Calculated properties

MgCrF6 [R-3]
functional: r²SCAN+U
rms vibrational amplitude of magnesium along a single axis at T = 0 K: 0.052 Å
rms vibrational amplitude of chromium along a single axis at T = 0 K: 0.038 Å
rms vibrational amplitude of fluorine along a single axis at T = 0 K: 0.063 Å